## Sc2Rh4ZnIn [R-3m]
HSE06 results
unit-cell volume (hexagonal axes): 373.7 Å³
number of atoms in the cell: 24

## Ru3Rh5 [Cmmm]
PBE results
unit-cell volume: 222.9 Å³
number of atoms in the cell: 16

## Pb2CdI6 [P3m1]
LDA results
unit-cell volume (9 atoms): 332.6 Å³

## B2 MgPd
r2SCAN results
unit-cell volume (2 atoms): 31.40 Å³

## Pb2MgTeO6 [Fm-3m]
r2SCANh results
unit-cell volume: 504.4 Å³
number of atoms in the cell: 40
volume per atom: 12.61 Å³

## Sr2Ni2Ru2Si3Ge [C2]
r2SCAN+rVV10 results
unit-cell volume: 349.1 Å³
number of atoms in the cell: 20
volume per atom: 17.45 Å³

## LaOs2O6 [P21/m]
r2SCAN results
unit-cell volume: 225.4 Å³
number of formula units Z: 2

## Ga3Al2PSb3As [Cm]
PBEsol results
unit-cell volume: 519.4 Å³
number of formula units Z: 2
volume per atom: 25.97 Å³

## Ca2PtTiO6 [P2_1/c]
r2SCAN results
unit-cell volume: 227.0 Å³
number of formula units Z: 2

## Mo3Al4B2 [C2/m]
r2SCAN results
unit-cell volume: 459.0 Å³
number of formula units Z: 4

## BeTiGeO5 [Pnma]
r2SCAN results
unit-cell volume (Z = 4): 314.9 Å³

## rocksalt scandium antimonide [Fm-3m]
PET-OMat-S (machine-learned potential) results
unit-cell volume (Z = 4): 204.7 Å³